Computed values

Crystal	Space group	Theory	Drude plasma frequency calculated with r2SCAN [eV]	r2SCAN resistivity of a square wire of width 8 nm at 300 K [uOhm cm]	Phonon-limited resistivity at 77 K from the Ziman formula (r2SCAN) [uOhm cm]	Drude relaxation time at 300 K (r2SCAN) [fs]	Temperature coefficient of the phonon-limited resistivity at 300 K in r2SCAN [% per K]	Resistivity anisotropy ρ_max/ρ_min (r2SCAN)
Sc5CS4	No. 87	r2SCAN meta-GGA	4.59	32.0	2.63	9.5	0.398	1.13